Computed values

BaCaIrGa (R3m), (11-20) surface, 8.6 Å film by r2SCAN+D3(BJ)-ATM+SOC -> workfunction 2.74 eV
Ag2CdSnTe4 (I-42m), (110) surface, ending in Ag2Te2 over CdSnTe2 by r2SCAN+rVV10 -> workfunction 5.55 eV
(11-22)-oriented U2Co3Si surface (P63/mmc) by r²SCAN -> workfunction 3.57 eV
NbMo2S5Se (Cm), two-dimensional (2D) nanosheet, 1L nanosheet by LDA (remark: doubtful) -> workfunction 5.97 eV
Zr6FeAl2 (P-62m), (11-20) surface, ending in Zr over 2 Zr by r²SCAN -> workfunction 3.62 eV
(110)-oriented η-Ti4Cu2O surface, terminated by a half layer of Cu, with Ti3Cu2O beneath by r²SCAN -> workfunction 3.90 eV
Sc2Se, slab model of the (100) surface, ca. 7 Å thick, outermost scandium exchanged for indium by rev-vdW-DF2 -> workfunction 4.42 eV
(010)-oriented BaPt2AsSb surface (P21/m), 4.6 Å thick film by WC -> workfunction 3.35 eV
(01-12)-oriented Bi10Se3 surface (R-3m), Se-terminated, with Bi, Bi, Bi and Bi beneath by r2SCAN+rVV10 -> workfunction 4.42 eV
(110)-oriented Tb2MgGe2 surface (P4/mbm), terminated by a half layer of Mg, with Tb beneath by r²SCAN -> workfunction 3.36 eV
Zr3SiN (Cmcm), (100) surface, 5.1 Å film by GGA-PBEsol -> workfunction 3.36 eV
(10-10)-oriented Hf2AsP surface (R-3m), 4.3 Å thick film by r²SCAN -> workfunction 4.09 eV